Computed values

| formula | symmetry | system | method | surface energy γ [J m-2] |
|---|---|---|---|---|
| Y$_6$MoSb$_2$ (10$\bar{1}$0) surface | P$\bar{6}$2m | 14.0 Å film | PET-MAD-S 1.6 (machine-learned potential) | 0.93 |